First-principles data

half-Heusler lithium zinc arsenide by PBE → cell volume V 213.0 Å³, number of formula units Z 4
trigonal TiTa2CN2 (space group P-3m1) by PBEsol → unit cell volume (6 atoms) 61.83 Å³
rhombohedral V2RhC (space group R3m) by r2SCAN → unit cell volume (hexagonal axes) 136.9 Å³, number of atoms in the cell 12
Fe7W (space group Im-3m) by EAM (force field) → unit cell volume (16 atoms) 193.4 Å³
trigonal CaIrPtO6 (space group P312) by SCAN+rVV10 → cell volume 115.1 Å³, number of formula units Z 1
rhombohedral K5Pa3Te8 (space group R-3m) by r2SCAN+rVV10 → unit cell volume (hexagonal axes, 48 atoms) 1790 Å³, volume per atom 37.30 Å³
orthorhombic RbCa2Cl5 (space group Immm) by PET-OMAD-S+D3(BJ) (machine-learned potential) → unit cell volume 400.8 Å³, number of formula units Z 2
orthorhombic CoCuAl2 (space group Imm2) by HSE12s (remark: doubtful: it relaxed to a cell whose proportions differ from the given one's by over 8%) → volume of the unit cell (Z = 2) 97.25 Å³
In2Ga4As3P3 (space group Cm) by r2SCAN → unit cell volume (Z = 2) 557.5 Å³
orthorhombic InAs (indium monoarsenide) (space group Cmcm) by PBE+D3 → unit cell volume (Z = 12) 577.7 Å³
In3MoO7 (space group P21) by r2SCAN+U → cell volume 266.9 Å³, number of formula units Z 2, volume per atom 12.13 Å³
tetragonal Li3Ce2Hg9 (space group P-4m2) by PBE → cell volume V (14 atoms) 319.8 Å³